Simulation summary

Within LDA, the Fe-Ni compound Fe$_4$Ni [I4/mmm, tetragonal] (remark: another spin order may be lower) is found to have a net moment of 10.68 μB per formula unit.
the magnesium mercury aluminum selenide Mg$_2$HgAl$_2$Se$_6$ [C2, monoclinic] was studied in r²SCAN, where its net moment per formula unit equals 0.00 μB.
Ce$_3$Pt$_4$Ge$_2$Si$_2$ [Immm, orthorhombic] was studied in GGA-PBEsol, where its net moment equals 0.48 μB/formula unit.
Within r²SCAN, Co2Be [I4/mmm] is found to have a net magnetic moment of 2.76 μB per formula unit.
Within r²SCAN+rVV10, the potassium arsenide K$_3$As$_7$ [R$\bar{3}$, rhombohedral] is found to have a magnetic moment of 0.00 μB per formula unit.
Within r²SCAN+U+rVV10, the yttrium cobalt tin oxide Y$_2$CoSnO$_6$ [P2$_1$/m, monoclinic] is found to have a net magnetic moment of 0.00 μB per formula unit.
Within r²SCAN, fergusonite terbium orthotantalate (remark: 4f moments left out) is found to have a net moment of 0.00 μB per formula unit.
Within r²SCAN+rVV10, SrI2 [I41/amd] is found to have a net magnetic moment per formula unit of 0.00 μB.
Within r²SCAN, the Pt-Co-Ni compound PtCo$_3$Ni [Cm, monoclinic] (remark: another spin order may be lower) is found to have a net magnetic moment of 6.60 μB/formula unit.
Within r²SCANh, the calcium bismuth tantalum oxide CaBiTaO$_5$ [Pbca, orthorhombic] is found to have a net magnetic moment of 0.00 μB/formula unit.
La2AcTl [P4/mmm] was studied in r²SCAN+rVV10, where its net magnetic moment per formula unit equals 0.00 μB.
the palladium iridium fluoride PdIrF$_6$ [R$\bar{3}$, rhombohedral] was studied in r²SCAN, where its total magnetic moment equals 0.00 μB/formula unit.